Computed values

## wurtzite indium monoarsenide
PBEsol+D3(BJ) results
unit cell volume (Z = 2): 109.0 Å³
volume per atom: 27.26 Å³

## zinc-blende cadmium(II) telluride
SCAN results
cell volume V (8 atoms): 278.8 Å³

## BiAgF$_4$ (I4$_1$/amd, #141)
HSE06 results
cell volume: 371.7 Å³
number of formula units Z: 4

## SnAl$_2$MgO$_6$ (P1, #1)
r²SCAN results
unit-cell volume (Z = 4): 417.2 Å³
volume per atom: 10.43 Å³

## AlGeTe (R$\bar{3}$m, #166)
vdW-DF3-opt2 results
unit cell volume (hexagonal axes, Z = 6): 508.9 Å³

## Z-phase CrTaN
PBEsol results
unit cell volume (6 atoms): 65.19 Å³
volume per atom: 10.87 Å³

## GeSiO$_3$ (Amm2, #38)
MACE-MPA-0 (machine-learned potential) results
cell volume (10 atoms): 126.4 Å³

## SnAl (P$\bar{6}$m2, #187)
MACE-MPA-0 (machine-learned potential) results
unit cell volume (6 atoms): 137.0 Å³

## In2GaP3 (P3m1)
PBE+D3 results
volume of the conventional unit cell: 145.9 Å³
number of formula units Z: 1

## HgZnNi$_2$Pt$_8$ (I4/mmm, #139)
PBEsol results
unit-cell volume: 347.4 Å³
number of formula units Z: 2

## Cu$_2$PbO$_2$ (C2/c, #15)
r2SCAN+U results
volume of the unit cell: 302.0 Å³
number of atoms in the cell: 20
volume per atom: 15.10 Å³

## W$_3$ZrC$_4$ (R$\bar{3}$m, #166)
SevenNet-l3i5 (machine-learned potential) results
cell volume V (hexagonal axes): 265.6 Å³
number of formula units Z: 3